Computed values

Compound & Space group & Method & Result \\
\hline
MgRu(SO4)2 & C2/m, no. 12 & HSEsol & unit cell volume 260.9 Å³; number of formula units Z 2 \\
Ge5Si3C2 & R3m, no. 160 & HSE03 & unit cell volume (hexagonal axes) 523.5 Å³; number of formula units Z 3 \\
Co4GaAlSn2 intermetallic & Pmmm, no. 47 & PBEsol & unit cell volume 105.3 Å³; number of formula units Z 1 \\
Al4ZrO8 & C2/m & HSE06 & unit cell volume 279.2 Å³; number of formula units Z 2 \\
copper indium gallium selenide Cu3In2GaSe6 & C2, no. 5 & r²SCAN & unit cell volume 1134 Å³; number of atoms in the cell 48 \\
Hg2SnSiAs4 & I-4 & PET-OMAD-S (machine-learned potential) & unit cell volume 414.6 Å³; number of formula units Z 2 \\
Mo2BSi & P63/mmc, no. 194 & PET-OMat-S (machine-learned potential) & unit cell volume (8 atoms) 105.3 Å³ \\
indium aluminum arsenide In3AlAs4 & Pm, no. 6 & PBE & unit cell volume 223.9 Å³; number of formula units Z 1 \\
hafnium selenide HfSe & P63/mmc, no. 194 & MACE-MPA-0 (machine-learned potential) & unit cell volume (Z = 2) 77.46 Å³ \\
beta-PbO2 & P42/mnm & r²SCAN & unit cell volume (Z = 2) 84.60 Å³ \\
6H-SiC & - & PBEsol & unit cell volume 124.2 Å³; number of atoms in the cell 12; volume per atom 10.35 Å³ \\
BaIrGe & P213 & r²SCAN & unit cell volume 308.8 Å³; number of formula units Z 4; volume per atom 25.73 Å³ \\